When trigonal AmNiLiF6 in P-31c, no. 163 is calculated with DFT-HSE06, the theoretical VBM–CBM gap is 3.64 eV.

We ran DFT-PBEsol on cubic Cu7V in Fm-3m, no. 225 and found that its c44 is 83.51 GPa, its highest spin moment of any atom is 2.040 μ_B, its Poisson's ratio (Voigt–Reuss–Hill average) is 0.359, its longitudinal acoustic velocity (polycrystalline average) is 5.086 km/s, its polycrystalline transverse sound velocity is 2.388 km/s and its θ_D from elastic constants is 351.5 K.

When triclinic Bi2TlCl7 in P-1, no. 2 is calculated with r2SCAN+rVV10, the mean atoms-in-molecules (AIM) basin volume for Tl is 30.8 Å^3, the mean atoms-in-molecules (AIM) basin volume for Bi is 20.5 Å^3 and the mean atoms-in-molecules (AIM) basin volume for Cl is 30.3 Å^3.

We ran r2SCAN+rVV10 with HSE06 band edges on a film of K2HgO2(001) on strontium sulfide (100) and found that its E_v(K2HgO2) - E_v(SrS) is 0.258 eV and its E_c(K2HgO2) - E_c(SrS) is 0.128 eV.

We ran DFT-PBEsol on Ga substituting for Si (site 2 of 2) in ScSi2NbO8 in I-4 (1 in 4) and found that its substitutional energy is 4.47 eV.

We ran r2SCAN+rVV10 with HSE06 band edges on Ibam SiSe2(010) on P3121 Te(10-10) and found that its E_v(SiSe2) - E_v(Te) is -1.66 eV and its E_c(SiSe2) - E_c(Te) is 0.59 eV.

When rhombohedral InPd2Sr in R-3m, no. 166 is calculated with SevenNet-0 (machine-learned potential), the compression modulus is 59 GPa.

We ran DFT-r2SCAN on tetragonal WTiC in P4/nmm, no. 129 and found that its calculated density is 10.73 g/cm³, its formation energy ΔE_cp relative to the most competing phases is 67 meV per atom, its cohesive energy is 7.34 eV per atom and its DOS(E_F) is 0.32 per eV per atom.

We ran r2SCAN+SOC on p-type carriers in orthorhombic BaTe2 in Pnma, no. 62 (remark: The undoped crystal's own electrons and holes change the coefficient by 10 μV/K or more up to 10¹⁸ per cm³ at 600 K and up to 10¹⁹ at 900 K, and the second set's often at heavier doping and lower temperature too. Those values, of which some even have their sign reversed, hang on the gap, and on giving electrons and holes the same relaxation time. r2SCAN usually makes a gap too narrow. HSE06 gives these bands a gap of 0.76 eV) and found that its Seebeck coefficient S at T = 300 K and doping concentration 1e+18 cm⁻³ is 559 μV/K, its Seebeck coefficient S at T = 300 K and doping concentration 1e+19 cm⁻³ is 362 μV/K, its Seebeck coefficient S at T = 300 K and doping concentration 1e+20 cm⁻³ is 178 μV/K and its Seebeck coefficient S at T = 300 K and doping concentration 1e+21 cm⁻³ is 40 μV/K.

When half-Heusler BiNiY (111) (Y-terminated, with Ni beneath, from the bulk band edges) is calculated with DFT-r2SCAN, the surface ionization potential (IP) is 3.03 eV.

When orthorhombic Hf2Si2AsTe in Pmma, no. 51 is calculated with DFT-r2SCAN, the formation energy is -0.72 eV per atom.

When monoclinic Zn3Ag8La3 in C2/m, no. 12 is calculated with DFT-r2SCAN, the density of states at the Fermi level is 0.56 per eV per atom.

We ran r2SCAN with HSE06 band edges on a Ni substitutional on Zr in orthorhombic Zr2CaTeO8 in Cmmm, no. 65 and found that its zero-phonon energy for electron capture at a centre of charge -1 is 2.04 eV, its reorganization energy for electron capture by the q = -1 defect is 1.10 eV, its mean phonon energy E_ph for capture of an electron by the -1 charge state is 66 meV, its lower bound on the electron–phonon coupling strength (Huang–Rhys S) for electron capture at defect charge -1 is 16.7, its configuration-coordinate crossing-point barrier for electron capture by the -1 charge state is 0.20 eV and its vertical emission energy for radiative electron capture by the -1 state is 0.94 eV.

When hexagonal BaLi2SiO4 in P6_3cm, no. 185 is calculated with DFT-r2SCAN, the root-mean-square displacement of Li along one axis at 0 K is 0.080 Å, the root-mean-square displacement of Ba along one axis at 0 K is 0.041 Å, the root-mean-square displacement of Si along one axis at 0 K is 0.042 Å and the root-mean-square displacement of O along one axis at 0 K is 0.061 Å.

When Y6Fe2Ga in Immm is calculated with DFT-r2SCAN, the N_4d(E_F) of Y in states/(eV·Y atom) is 0.66, the N_3d(E_F) of Fe in states/(eV·Fe atom) is 0.54, the N_4s(E_F) of Ga in states/(eV·Ga atom) is 0.025 and the N_4p(E_F) of Ga in states/(eV·Ga atom) is 0.29.

We ran r2SCAN+U+rVV10 on rhombohedral In3MnRb3Br8 in R-3m, no. 166 and found that its basal-plane hole effective mass is 1.3 mₑ and its c-axis hole effective mass is 7.6 mₑ.